Computed values

Crystal, Space group, Method, Remark, Result, lab value
AgPd2F6, P42/mnm, r²SCAN, -, energy above hull (E_hull) 42 meV per atom; atomization energy per atom 3.20 eV atom⁻¹; mass per unit volume 5.63 g/cm3, -
NpSc6O12, R-3, r²SCAN, -, energy above hull (E_hull) 0.0 meV per atom; atomization energy per atom 6.99 eV atom⁻¹; mass per unit volume 5.17 g/cm3; E_form (SOC) -3.708 eV atom⁻¹, -
TaRbBr6, F-43m, r2SCAN+rVV10, -, energy above hull (E_hull) 27 meV per atom; atomization energy per atom 3.56 eV atom⁻¹; mass per unit volume 4.38 g/cm3; E_form (SOC) -1.304 eV atom⁻¹, -
PbNa4Si2Se6, C2, r2SCAN+rVV10, -, energy above hull (E_hull) 0.0 meV per atom; atomization energy per atom 3.58 eV atom⁻¹; mass per unit volume 4.29 g/cm3; E_form (SOC) -0.989 eV atom⁻¹, "PbNa4Si2Se6 (monoclinic): density 4.19 g/cm³ (single crystal, calculated from X-ray cell)"
SiH4Se, Amm2, r2SCAN+rVV10, -, energy above hull (E_hull) 18 meV per atom; atomization energy per atom 2.93 eV atom⁻¹; mass per unit volume 1.94 g/cm3, -
CrSrCsF6, Imma, r2SCAN+U, -, energy above hull (E_hull) 18 meV per atom; mass per unit volume 4.08 g/cm3, -
WPrBa2O6, C2/m, r2SCAN+U, 4f levels left out, energy above hull (E_hull) 26 meV per atom; mass per unit volume 7.25 g/cm3; M_tot (excl. 4f) 0.00 μB per formula unit, -
IrMgBa3O6, R-3c, r²SCAN, -, energy above hull (E_hull) 0.0 meV per atom; atomization energy per atom 5.33 eV atom⁻¹; mass per unit volume 7.11 g/cm3; E_form (SOC) -2.438 eV atom⁻¹, -
Ga2MnNa2O6, C2/m, r2SCAN+U, -, energy above hull (E_hull) 2 meV per atom; mass per unit volume 4.64 g/cm3, -
MnSrK2Cl6, P2_1/c, r2SCAN+U+rVV10, -, energy above hull (E_hull) 31 meV per atom; mass per unit volume 2.62 g/cm3, -
GdSb5O12, R-3m, r²SCAN, -, energy above hull (E_hull) 21 meV per atom; atomization energy per atom 4.66 eV atom⁻¹; mass per unit volume 6.46 g/cm3; E_form (SOC) -1.825 eV atom⁻¹, -
TcK2I4Br2, C2/m, r2SCAN+rVV10, -, energy above hull (E_hull) 6 meV per atom; atomization energy per atom 2.94 eV atom⁻¹; mass per unit volume 4.40 g/cm3; E_form (SOC) -1.009 eV atom⁻¹, -
PuMgBr6, P-31m, r2SCAN+rVV10, -, energy above hull (E_hull) 48 meV per atom; atomization energy per atom 3.38 eV atom⁻¹; mass per unit volume 4.76 g/cm3; E_form (SOC) -1.596 eV atom⁻¹, -
GdYBr6, C2, r2SCAN+rVV10, -, energy above hull (E_hull) 14 meV per atom; atomization energy per atom 4.30 eV atom⁻¹; mass per unit volume 4.32 g/cm3, -
CsZn2PuBr8, R-3, r2SCAN+U, -, energy above hull (E_hull) 36 meV per atom; mass per unit volume 4.63 g/cm3, -
Ba6AsP2N, P2_1/c, r2SCAN+rVV10, -, energy above hull (E_hull) 80 meV per atom; atomization energy per atom 3.91 eV atom⁻¹; mass per unit volume 4.69 g/cm3, -